Computed values

Ca2Pd2Bi (space group Fdd2)
functional: DFT-r2SCAN
conventional cell volume: 956.4 Å³
number of formula units Z: 8

monoclinic YNaCl₄ (space group P2/c, no. 13)
functional: r²SCAN+rVV10
conventional cell volume (12 atoms): 319.8 Å³

Ta5Co (space group Cmmm)
functional: DFT-r2SCAN
conventional cell volume (Z = 2): 200.1 Å³

tetragonal titanium dioxide (space group I4/mmm, no. 139)
functional: DFT-HSE06
conventional cell volume (24 atoms): 593.5 Å³

tetragonal Al₂LuLaO₆ (space group I4̄2m, no. 121)
functional: AM05
conventional cell volume: 205.5 Å³
number of atoms in the cell: 20

monoclinic MoNbS₄ (space group Pm, no. 6)
functional: r²SCAN+D3(BJ)
conventional cell volume (Z = 1): 110.7 Å³

monoclinic Al₂SrGeO₆ (space group P2₁/c, no. 14)
functional: DFT-r2SCAN
conventional cell volume (40 atoms): 461.6 Å³
volume per atom: 11.54 Å³

Cu4SeTe3 (space group P-6m2)
functional: PET-OMat-S (machine-learned potential)
conventional cell volume: 159.2 Å³
number of atoms in the cell: 8
volume per atom: 19.89 Å³

hexagonal GaHf₂C (space group P6₃/mmc, no. 194)
functional: DFT-r2SCAN
conventional cell volume: 129.7 Å³
number of atoms in the cell: 8

rhombohedral BiBa₂Rb₂I₃ (space group R3̄m, no. 166)
functional: r²SCAN+rVV10
conventional cell volume (hexagonal axes): 1135 Å³
number of atoms in the cell: 24
volume per atom: 47.30 Å³

trigonal ScInF₆ (space group P3̄m1, no. 164)
functional: DFT-PBE
conventional cell volume (8 atoms): 103.4 Å³

monoclinic ZrSi₂S₆ (space group P2/m, no. 10)
functional: r²SCAN+rVV10
conventional cell volume: 1415 Å³
number of formula units Z: 6

tetragonal Al₅PtCu₄ (space group P4/mmm, no. 123)
functional: PET-MAD-S 1.6 (machine-learned potential)
conventional cell volume (Z = 1): 133.2 Å³
volume per atom: 13.32 Å³

Sr3PO4N (space group P63mc)
functional: DFT-r2SCAN
conventional cell volume (Z = 2): 266.0 Å³
volume per atom: 14.78 Å³

rhombohedral CdRb₄P₂ (space group R3̄m, no. 166)
functional: optB88-vdW
conventional cell volume (hexagonal axes): 831.3 Å³
number of atoms in the cell: 21
volume per atom: 39.58 Å³

monoclinic RhCuNb₂ (space group C2/m, no. 12)
functional: PET-OMat-S (machine-learned potential)
conventional cell volume (24 atoms): 372.5 Å³
volume per atom: 15.52 Å³

monoclinic GaBi₃S₃Te₃ (space group Pm, no. 6)
functional: r²SCAN+rVV10
conventional cell volume (Z = 1): 298.1 Å³

tetragonal Ru₂LaSi₂N (space group I4/mmm, no. 139)
functional: DFT-PBEsol
conventional cell volume (Z = 2): 189.5 Å³

monoclinic Pd₃Cu₂AuPt₂ (space group C2/m, no. 12)
functional: DFT-r2SCAN
conventional cell volume: 234.3 Å³
number of formula units Z: 2

Ni2PdGe2 (space group Cmcm)
functional: DFT-r2SCAN
conventional cell volume (20 atoms): 291.6 Å³

tetragonal MnYSr₂O₅ (space group P4/nmm, no. 129)
functional: r²SCAN+U
conventional cell volume (36 atoms): 505.8 Å³

tetragonal La₂MgN₂ (space group I4/mmm, no. 139)
functional: DFT-PBEsol
conventional cell volume: 188.6 Å³
number of atoms in the cell: 10

orthorhombic TaCu (space group Cmcm, no. 63)
functional: PET-MAD-S 1.6 (machine-learned potential)
remark: doubtful: it relaxed to a cell whose proportions differ from the given one's by over 8%
conventional cell volume: 119.4 Å³
number of formula units Z: 4

rhombohedral CdAgSb₂Se₃S₂ (space group R3m, no. 160)
functional: r²SCAN+rVV10
conventional cell volume (hexagonal axes, Z = 3): 695.0 Å³
volume per atom: 25.74 Å³